First-principles data

When TaO2I (space group Cmcm) (temperature: 300) is calculated with r2SCAN+rVV10, the c-axis κ_lat at 300 K from first-principles Boltzmann transport (r²SCAN) is 16.05 W/(m K).
When hexagonal CuRhO2 (space group P6_3/mmc) (temperature: 300) is calculated with r2SCAN, the c-axis κ_lat at 300 K from first-principles Boltzmann transport (r²SCAN) is 86.60 W/(m K).
When SmAl3(BO3)4 (space group R32) (temperature: 300) is calculated with r2SCAN, the c-axis κ_lat at 300 K from first-principles Boltzmann transport (r²SCAN) is 9.83 W/(m K).